[r2SCAN] MoTm2O6 (space group C2/c) (remark: 4f levels left out): rate of change of the band gap with pressure = -21.5 meV/GPa, theoretical V(dE_g/dV) = 2.96 eV, theoretical hydrostatic deformation potential of the lowest direct gap (dE/d ln V) = 3.05 eV, inverse volume compressibility = 137 GPa
[r2SCAN+rVV10] BaHBr (space group P4/nmm): rate of change of the band gap with pressure = -92.4 meV/GPa, theoretical V(dE_g/dV) = 3.15 eV, theoretical hydrostatic deformation potential of the lowest direct gap (dE/d ln V) = 3.15 eV, inverse volume compressibility = 34.1 GPa
[r2SCAN+rVV10] beta-InSe (space group P63/mmc): rate of change of the band gap with pressure = 0.6 meV/GPa, theoretical V(dE_g/dV) = -0.02 eV, theoretical hydrostatic deformation potential of the lowest direct gap (dE/d ln V) = -0.02 eV, inverse volume compressibility = 26.0 GPa [measured: InSe (γ, R3m): bulk modulus = 24 GPa (single crystal, single-crystal XRD)]
[r2SCAN] NbAlO4 (space group Pnc2): rate of change of the band gap with pressure = 3.3 meV/GPa, theoretical V(dE_g/dV) = -0.68 eV, theoretical hydrostatic deformation potential of the lowest direct gap (dE/d ln V) = -0.47 eV, inverse volume compressibility = 206 GPa
[r2SCAN] TiSc3Mg2S8 (space group R-3m): rate of change of the band gap with pressure = -25.8 meV/GPa, theoretical V(dE_g/dV) = 1.99 eV, theoretical hydrostatic deformation potential of the lowest direct gap (dE/d ln V) = 0.91 eV, volume scaling exponent of the magnetic moment = 0.22, inverse volume compressibility = 77.1 GPa
[r2SCAN] SnPtZr (space group F-43m): rate of change of the band gap with pressure = 10.0 meV/GPa, theoretical V(dE_g/dV) = -1.46 eV, theoretical hydrostatic deformation potential of the lowest direct gap (dE/d ln V) = -1.02 eV, inverse volume compressibility = 146 GPa
[r2SCAN] KYbP2O7 (space group P21/c): rate of change of the band gap with pressure = 9.4 meV/GPa, theoretical V(dE_g/dV) = -0.34 eV, theoretical hydrostatic deformation potential of the lowest direct gap (dE/d ln V) = -0.38 eV, volume scaling exponent of the magnetic moment = 0.00, inverse volume compressibility = 35.6 GPa
[r2SCAN+rVV10] Hg2ReO5 (space group P-1): rate of change of the band gap with pressure = -97.3 meV/GPa, theoretical V(dE_g/dV) = 3.07 eV, theoretical hydrostatic deformation potential of the lowest direct gap (dE/d ln V) = 2.12 eV, inverse volume compressibility = 31.5 GPa